Calculated properties

At the HSE06+D3 level, TiClI3 (P63mc) (remark: doubtful: two programs disagree under rev-vdW-DF2) shows a unit cell volume (Z = 2) of 449.4 Å³. According to r2SCAN+rVV10, TaWRhNi5 (Amm2) has a unit cell volume of 194.3 Å³ and a number of formula units Z of 2. According to SevenNet-0 (machine-learned potential), CaLa2AlO (P4/mmm) has a unit cell volume (Z = 1) of 121.9 Å³. According to HSE06, Mg7Ta16AsO48 (Fmmm) has a unit cell volume of 3300 Å³, a number of formula units Z of 4 and a volume per atom of 11.46 Å³.